r2SCAN meta-GGA run on Ag2NiCr3Se8 in R-3m finished: 4d orbital population per Ag atom (occupied states) = 9.7, band center ε_4d − EF of occupied Ag states = -4.01 eV, 3d orbital population per Ni atom (occupied states) = 8.6, band center ε_3d − EF of occupied Ni states = -2.57 eV, 3d orbital population per Cr atom (occupied states) = 4.7, band center ε_3d − EF of occupied Cr states = -2.08 eV
r2SCAN meta-GGA run on C11b PdZr2 finished: 4d orbital population per Zr atom (occupied states) = 3.0, band center ε_4d − EF of occupied Zr states = -1.72 eV, 4d orbital population per Pd atom (occupied states) = 9.2, band center ε_4d − EF of occupied Pd states = -3.83 eV
r2SCAN meta-GGA run on AlGaMgF6 in P312 finished: 4s orbital population per Ga atom (occupied states) = 1.9, VBM-referenced center of mass of the occupied Ga 4s partial DOS = -1.13 eV, 4p orbital population per Ga atom (occupied states) = 0.4, VBM-referenced center of mass of the occupied Ga 4p partial DOS = -4.15 eV, 3p orbital population per Al atom (occupied states) = 0.5, VBM-referenced center of mass of the occupied Al 3p partial DOS = -5.09 eV
r2SCAN+rVV10 run on C6H6B2O4F2 in P-1 finished: 2p orbital population per C atom (occupied states) = 2.7, VBM-referenced center of mass of the occupied C 2p partial DOS = -4.57 eV, 1s orbital population per H atom (occupied states) = 0.5, VBM-referenced center of mass of the occupied H 1s partial DOS = -6.66 eV, 2p orbital population per B atom (occupied states) = 1.3, VBM-referenced center of mass of the occupied B 2p partial DOS = -5.20 eV
r2SCAN+rVV10 run on SnCeCl6 in P-31c finished: 5d orbital population per Ce atom (occupied states) = 1.9, 4f orbital population per Ce atom (occupied states) = 1.0, VBM-referenced center of mass of the occupied Ce 4f partial DOS = -1.75 eV, 5s orbital population per Sn atom (occupied states) = 1.9, VBM-referenced center of mass of the occupied Sn 5s partial DOS = -4.68 eV, 5p orbital population per Sn atom (occupied states) = 1.3
r2SCAN+rVV10 run on C5H6ClNO4S2 in P21/c finished: 2p orbital population per C atom (occupied states) = 2.3, VBM-referenced center of mass of the occupied C 2p partial DOS = -4.83 eV, 1s orbital population per H atom (occupied states) = 0.7, VBM-referenced center of mass of the occupied H 1s partial DOS = -4.77 eV, 2p orbital population per O atom (occupied states) = 4.5, VBM-referenced center of mass of the occupied O 2p partial DOS = -3.44 eV
r2SCAN meta-GGA run on MoHfAs4 in Cm finished: 4p orbital population per As atom (occupied states) = 3.4, band center ε_4p − EF of occupied As states = -3.49 eV
r2SCAN meta-GGA run on Ba5As in C2/m finished: 5p orbital population per Ba atom (occupied states) = 6.0, band center ε_5p − EF of occupied Ba states = -14.79 eV, 4s orbital population per As atom (occupied states) = 1.9, band center ε_4s − EF of occupied As states = -10.13 eV, 4p orbital population per As atom (occupied states) = 5.0, band center ε_4p − EF of occupied As states = -2.27 eV
r2SCAN meta-GGA run on Al2GaNi3 in P4/mmm finished: 3p orbital population per Al atom (occupied states) = 2.4, band center ε_3p − EF of occupied Al states = -4.62 eV
r2SCAN+rVV10 run on Sr4N2AtBr in R-3m finished: 2p orbital population per N atom (occupied states) = 4.8, VBM-referenced center of mass of the occupied N 2p partial DOS = -0.33 eV, 6p orbital population per At atom (occupied states) = 5.7, VBM-referenced center of mass of the occupied At 6p partial DOS = -2.83 eV, 4p orbital population per Br atom (occupied states) = 5.7, VBM-referenced center of mass of the occupied Br 4p partial DOS = -4.28 eV
r2SCAN+U run on FeAg2SbO6 in P21/c finished: 5p orbital population per Sb atom (occupied states) = 1.0, VBM-referenced center of mass of the occupied Sb 5p partial DOS = -5.25 eV, 2p orbital population per O atom (occupied states) = 5.1, VBM-referenced center of mass of the occupied O 2p partial DOS = -3.10 eV
r2SCAN+U run on Ca3CoRhO6 in C2/c finished: 3d orbital population per Co atom (occupied states) = 7.2, VBM-referenced center of mass of the occupied Co 3d partial DOS = -3.71 eV, 4d orbital population per Rh atom (occupied states) = 7.0, VBM-referenced center of mass of the occupied Rh 4d partial DOS = -3.57 eV, 2p orbital population per O atom (occupied states) = 5.2, VBM-referenced center of mass of the occupied O 2p partial DOS = -3.18 eV
r2SCAN meta-GGA run on Ba3Ge2 in P4/mbm finished: 5p orbital population per Ba atom (occupied states) = 6.0, band center ε_5p − EF of occupied Ba states = -14.00 eV, 4s orbital population per Ge atom (occupied states) = 1.7, band center ε_4s − EF of occupied Ge states = -7.53 eV, 4p orbital population per Ge atom (occupied states) = 3.8, band center ε_4p − EF of occupied Ge states = -1.34 eV
r2SCAN+rVV10 run on ordered Ba0.25Sr0.25Ca0.5S in Imma finished: 5p orbital population per Ba atom (occupied states) = 6.0, VBM-referenced center of mass of the occupied Ba 5p partial DOS = -11.44 eV, 3p orbital population per S atom (occupied states) = 5.5, VBM-referenced center of mass of the occupied S 3p partial DOS = -1.19 eV
r2SCAN+U run on Ba3ScTi2O8 in P-3m1 finished: 5p orbital population per Ba atom (occupied states) = 5.9, band center ε_5p − EF of occupied Ba states = -15.03 eV, 3d orbital population per Sc atom (occupied states) = 1.3, band center ε_3d − EF of occupied Sc states = -5.81 eV, 3d orbital population per Ti atom (occupied states) = 2.2, band center ε_3d − EF of occupied Ti states = -6.13 eV
r2SCAN meta-GGA run on Al4GaZn in Cmcm finished: 3p orbital population per Al atom (occupied states) = 2.2, band center ε_3p − EF of occupied Al states = -4.51 eV